First-principles data

Calculations on monoclinic Ag2TeO3 in P21/c with r2SCAN meta-GGA yield an ε_elec from r2SCAN of 5.28.
Calculations on orthorhombic Be2TlRbF6 in Imma with r2SCAN meta-GGA yield a mean Rb Bader volume of 23.5 Å^3, a mean Tl Bader volume of 28.0 Å^3, a mean Be Bader volume of 1.3 Å^3 and a mean F Bader volume of 16.2 Å^3.
Calculations on tetragonal Zn4Pt in I4/m with r2SCAN meta-GGA yield an electronic density of states at the Fermi level N(EF) of 0.21 per eV per atom.
With r2SCAN meta-GGA, we obtain for monoclinic CuCdSe2O6 in P21/c an elastic stiffness C11 of 91.7 GPa, an elastic stiffness C12 of 36.6 GPa, an elastic stiffness C13 of 37.8 GPa, an elastic stiffness C22 of 45.4 GPa, an elastic stiffness C23 of 23.8 GPa and an elastic stiffness C33 of 78.7 GPa.
Calculations on orthorhombic CdMgSb4 in F222 (temperature: 600, bands: hse06, carriers: holes, doping: 19) with perturbation theory (r²SCAN) yield an ε∞ used in AMSET of 15.3.
With r²SCAN+rVV10, with independent particles, we obtain for tetragonal Sc5GeTe4 in I4/m a film extinction coefficient at 248 nm of 1.95 and a film n at 248 nm of 2.22.
With r2SCAN meta-GGA, we obtain for tetragonal Ir5Nb4Zr in P4/mmm a mean imaginary dielectric constant ε₂ due to interband transitions at wavelengths of 800 to 2500 nm of 18.
With r2SCAN meta-GGA, we obtain for Ba2Pt4Ge3As in P-4m2 an imaginary part of the interband dielectric function at 0.5 eV of 65, an imaginary part of the interband dielectric function at 0.75 eV of 32, an imaginary part of the interband dielectric function at 1 eV of 27, an imaginary part of the interband dielectric function at 1.25 eV of 27, an imaginary part of the interband dielectric function at 1.5 eV of 22 and an imaginary part of the interband dielectric function at 2 eV of 14.
Calculations on hexagonal NbTaN2 in P-6m2 with r2SCAN meta-GGA yield an atomic volume of 10.8 Å³/atom.
Calculations on monoclinic Be2Ge2PAs3 in C2 with DFT-LDA yield a calculated widest gap in the density of states around EF of 0.654 eV and a calculated gap between the highest occupied and lowest unoccupied levels of 0.654 eV.
With r²SCAN+rVV10 shifted to the HSE06 gap, we obtain for monoclinic LuTlGeS3 in P21/m a calculated energy difference ΔE (absorption onset minus band gap) of 0.30 eV, a direct-transition absorption onset at α = 10 × 10⁴ cm⁻¹ of 2.47 eV, an absorption coefficient at 589 nm from direct transitions of 4.7 per μm and an ideal solar cell efficiency η (thickness L = 0.5 μm, direct absorption) of 20.4 %.
With r2SCAN meta-GGA, we obtain for hexagonal CrBeLa3S7 in P63 (600 K) a κ_lat (a axis) of 1.1 W/m-K, a lattice thermal conductivity κl in the b direction of 1.1 W/m-K and a lattice thermal conductivity along the c axis of 1.9 W/m-K.
Calculations on alpha-Na3PS4 with r2SCAN meta-GGA yield a highest phonon frequency ω_max of 562 cm-1, a frequency of the uppermost LO branch as q → 0 of 562 cm-1, an arithmetic mean of the phonon frequencies of 217 cm-1, a Debye characteristic temperature from the first moment of the phonon spectrum of 416 K, a largest gap in the phonon spectrum of 115 cm-1 and a phonon zero-point energy EZP of 40.4 meV per atom.
Calculations on monoclinic Pt5S5O3 in Cm with r2SCAN meta-GGA yield an enthalpy of formation of -0.35 eV atom⁻¹.
Calculations on Bi2O2Se(103) [I4/mmm] on top of InGaP2(100) [P-4m2] [zincblende (110)] with r²SCAN+rVV10 yield an ideal work of separation (W_sep) of 0.726 J/m2, a minimum atom–atom distance between film and substrate of 1.63 Å and a dipole-induced potential shift at the interface of -0.979 eV.
Calculations on Ta2TiVC3 in Cm with DFT (PBEsol) yield an atomic volume of 11.5 Å³/atom.
With r2SCAN meta-GGA, we obtain for a dilute solid solution of gallium in cubic Ag8Ca3 in Im-3m (remark: it replaces Ag; with a chemical potential of -0.1 eV for the replaced atom) a heat of solution ΔH_sol from the pure element of -0.44 eV.
Calculations on AsTe in P-1 with r²SCAN+rVV10 yield an imaginary part of the interband dielectric function at 0.5 eV of 3.8, an imaginary part of the interband dielectric function at 0.75 eV of 3.7, an imaginary part of the interband dielectric function at 1 eV of 4.9, an imaginary part of the interband dielectric function at 1.25 eV of 7.1, an imaginary part of the interband dielectric function at 1.5 eV of 9.6 and an imaginary part of the interband dielectric function at 2 eV of 15.
With r2SCAN meta-GGA, we obtain for orthorhombic SnPd3Y4 in Pmm2 an imaginary part of the interband dielectric function at 3 eV of 8.7 and an imaginary part of the interband dielectric function at 5 eV of 6.5.
With r2SCAN meta-GGA, we obtain for orthorhombic ZrSc2La in Pmmm an enthalpy of formation of 0.10 eV atom⁻¹.
With MACE-MPA-0 (machine-learned potential), we obtain for tetragonal Cu2PtSc2 in I4/mmm an arithmetic mean of the Voigt and Reuss shear moduli of 40.03 GPa, a Hill Young's modulus EH of 107.4 GPa, a second-order elastic constant C11 of 149.6 GPa, a second-order elastic constant C12 of 99.75 GPa, a second-order elastic constant C13 of 93.66 GPa and a second-order elastic constant C33 of 141.7 GPa.
With DFT (PBEsol), we obtain for orthorhombic W3SiC in Cmcm an enthalpy of formation of -0.06 eV atom⁻¹.
Calculations on orthorhombic SnMg8 in Cmcm with r2SCAN meta-GGA yield a compression modulus of 42 GPa.
Calculations on Ni8FeS8 in Fm-3m with r2SCAN meta-GGA yield a maximum spin moment within an atomic sphere of 3.01 μB.